Calculated properties

Compound & Symmetry & System & Theory & Result \\
\hline
cristobalite-like GeSe2 & I-42d & F on Se's site, in the growth that favours it most & r2SCAN+rVV10 with HSE06 band edges & formation energy (charge +1, Fermi level at VBM) 0.26 eV; formation energy (charge 0, Fermi level at VBM) 1.12 eV; formation energy (charge -1, Fermi level at VBM) 2.33 eV \\
Rb3UTe4 & P2/c & - & r2SCAN+rVV10 & 4p orbital population per Rb atom (occupied states) 6.0; DOS-weighted average of E − E_VBM over occupied Rb 4p states -10.70 eV; 6d orbital population per U atom (occupied states) 2.6; 5f orbital population per U atom (occupied states) 2.9; DOS-weighted average of E − E_VBM over occupied U 5f states -0.54 eV; 5s orbital population per Te atom (occupied states) 1.7 \\
LiNaRb4B2P4 & Cm & - & WC & calculated minimum direct band gap 1.960 eV \\
La10Se19 & P42/n & Sb(Se), 8g site at (0.07, 0.61, 0.75), under growth conditions most favorable to the defect & r2SCAN+rVV10 with HSE06 band edges & formation energy (charge -1, Fermi level at VBM) 1.17 eV \\